DFT results

AuCu4Ni2 [P-1] by PET-OMat-S (machine-learned potential) (remark: without LO-TO splitting) => highest optical phonon frequency at Γ 229 cm^-1
CuSrBaAs2 [Cmc2_1] by PET-OMat-S (machine-learned potential) (remark: doubtful: it relaxed to a cell whose proportions differ from the given one's by over 8%; without LO-TO splitting) => highest optical phonon frequency at Γ 207 cm^-1